Computed values

- BiAs2S4 [P1]: r2SCAN+rVV10 and r2SCAN frequency ω of the strongest infrared-active mode 249 cm⁻¹, band strength A of the most intense IR absorption 325 km/mol, IR intensity summed over all modes 3288 km/mol, maximum polar-mode LO frequency ω$_{LO}$ 397 cm⁻¹